With r2SCAN+rVV10, we obtain for BeAl₂S₄ [No. 82] a unit-cell volume (14 atoms) of 264.6 Å³.